Formula; Space group; Functional; Remark; Result
orthorhombic CoSe2; Pnnm; r2SCAN; -; cell volume V (Z = 2) 104.4 Å³
TiNbCu₂; P4/mmm; PET-OMAD-S (machine-learned potential); -; "cell volume V 56.08 Å³; number of formula units Z 1"
BaRhAg₂; R-3m; r2SCAN+SOC; -; "cell volume V (hexagonal axes) 304.0 Å³; number of formula units Z 3; volume per atom 25.33 Å³"
calcio-olivine (Ca₂SiO₄); -; r2SCAN+rVV10; -; "cell volume V 380.0 Å³; number of formula units Z 4"
LuMgTiH7; P3m1; r2SCAN+rVV10; -; cell volume V (10 atoms) 79.80 Å³
YScCr2O6; R3; r2SCAN+U; -; "cell volume V (hexagonal axes) 328.2 Å³; number of atoms in the cell 30; volume per atom 10.94 Å³"
K3VO4; I-42m; r2SCAN+SOC; -; "cell volume V 321.6 Å³; number of atoms in the cell 16"
Pb₄S₆SeTe; R3m; PBEsol; -; "cell volume V (hexagonal axes) 1028 Å³; number of formula units Z 3"
MgS; P3m1; PBEsol; -; "cell volume V 270.7 Å³; number of formula units Z 6"
Ir2Cu2Pd; R-3m; PET-OMat-S (machine-learned potential); -; "cell volume V (hexagonal axes) 206.9 Å³; number of formula units Z 3; volume per atom 13.79 Å³"
Rb2PdBr2ClI; Amm2; HSE06; -; "cell volume V 553.1 Å³; number of formula units Z 2"
BaPdSn2; R-3m; HSE06; -; "cell volume V (hexagonal axes) 344.8 Å³; number of formula units Z 3"
MgMn3Fe8O16; P-4m2; r2SCAN+U; -; cell volume V (Z = 1) 308.8 Å³
YRhInAl₄; P4/mmm; r2SCAN; -; cell volume V (7 atoms) 131.8 Å³
Ga4Al4P5As3; Pmm2; WC; -; "cell volume V 345.3 Å³; number of formula units Z 1"
Pd₄Be₇Si; R-3m; r2SCAN; -; "cell volume V (hexagonal axes) 373.0 Å³; number of formula units Z 3"
Sn₄S₅TeSe₂; Cm; r2SCAN; -; "cell volume V 623.3 Å³; number of formula units Z 2"
ordered MoSe₁.₅Te₀.₅; P3m1; PBE+D3(BJ); -; "cell volume V 124.6 Å³; number of atoms in the cell 6"
NbAl₃; Pmm2; PBEsol; -; "cell volume V 64.64 Å³; number of formula units Z 1"
MnP-type CrAs; -; PBE; -; cell volume V (8 atoms) 123.9 Å³
Mn₂NiIn₃; P4/mmm; SOGGA; -; "cell volume V 95.12 Å³; number of formula units Z 1"
Fe₇Co₅Ni₂; P2/m; PET-OMat-S (machine-learned potential); -; "cell volume V 160.5 Å³; number of atoms in the cell 14; volume per atom 11.46 Å³"
BaCaSn; Pnma; HSE06; -; "cell volume V 460.1 Å³; number of formula units Z 4"
antifluorite Mg₂Ge; Fm-3m; r2SCAN; -; "cell volume V 256.6 Å³; number of formula units Z 4"
La2WO6; P321; r2SCAN+U; -; cell volume V (Z = 3) 399.3 Å³
MgPtSn; P-62m; r2SCAN; -; "cell volume V 172.5 Å³; number of formula units Z 3"
orthorhombic MgSiN2; Pna21; MACE-MPA-0 (machine-learned potential); -; "cell volume V 173.8 Å³; number of atoms in the cell 16"
ZnBe₂Te₃; Imm2; r2SCAN; -; "cell volume V 293.8 Å³; number of formula units Z 2"
ZrAuIn; P-42m; PET-OMAD-S (machine-learned potential); -; "cell volume V 273.1 Å³; number of atoms in the cell 12"
Pd₃Pt₃Pb₂Si; P-62m; r2SCAN; -; cell volume V (9 atoms) 154.6 Å³
Zn₂InAl₃O₈; R-3m; WC; -; "cell volume V (hexagonal axes) 436.6 Å³; number of formula units Z 3; volume per atom 10.39 Å³"
BaPbUCoO₆; I-4m2; r2SCAN; doubtful; cell volume V (20 atoms) 285.6 Å³